Within EAM (force field), Ta2Mo3 in P4/mmm is found to have a unit cell volume of 164.7 Å³ and a number of atoms in the cell of 10. Ti2TaGe2 in P4/mbm was studied in DFT (r2SCAN), where its conventional cell volume (10 atoms) equals 160.0 Å³.